{"formula": "BiAlO4", "sg": "I41md", "xc": "r2SCAN", "average volume per atom [A^3/atom]": 11.2}
{"formula": "Ge2Sb2Te5", "sg": "Cm, monoclinic", "xc": "r2SCAN+rVV10", "average volume per atom [A^3/atom]": 30.9}
{"formula": "FeC4O4", "sg": "Ibam, orthorhombic", "case": "ε_[100] = +1%, uniaxial", "xc": "r2SCAN+rVV10", "average volume per atom [A^3/atom]": 13.7}
{"formula": "Zr2Ni4InGa", "sg": "P-3m1", "xc": "r2SCAN", "average volume per atom [A^3/atom]": 15.2}
{"formula": "B2NP", "sg": "P3m1, trigonal", "xc": "PBEsol", "average volume per atom [A^3/atom]": 8.7}
{"formula": "MgBe2(PO4)2", "sg": "P-3, trigonal", "xc": "PBE0", "average volume per atom [A^3/atom]": 9.9}
{"formula": "La8Bi3AsTe4", "sg": "R-3m, rhombohedral", "xc": "r2SCAN+rVV10", "average volume per atom [A^3/atom]": 34.2}
{"formula": "CuMg2(PO4)2", "sg": "P-1, triclinic", "xc": "r2SCAN", "average volume per atom [A^3/atom]": 11.0}
{"formula": "Rb2Te", "sg": "P4/nmm, tetragonal", "xc": "PET-OMAD-S (machine-learned potential)", "average volume per atom [A^3/atom]": 45.8}
{"formula": "Hf4NbMoC5N", "sg": "P1, triclinic", "xc": "HSE06", "average volume per atom [A^3/atom]": 11.6}
{"formula": "MoNi2Pt2", "sg": "C2/m", "xc": "r2SCAN", "average volume per atom [A^3/atom]": 13.4}
{"formula": "Hf6CrAl2", "sg": "P-62m, hexagonal", "xc": "r2SCAN", "average volume per atom [A^3/atom]": 20.0}
{"formula": "FePd2Au", "sg": "P4/mmm, tetragonal", "xc": "r2SCAN", "average volume per atom [A^3/atom]": 15.1}
{"formula": "Sr3WN3", "sg": "P6_3/m, hexagonal", "xc": "r2SCAN", "average volume per atom [A^3/atom]": 20.8}
{"formula": "ZnTiNb2O8", "sg": "P2, monoclinic", "xc": "r2SCAN+rVV10", "average volume per atom [A^3/atom]": 10.9}
{"formula": "Tl2AgBrCl2", "sg": "Pnma, orthorhombic", "xc": "r2SCAN", "average volume per atom [A^3/atom]": 30.3}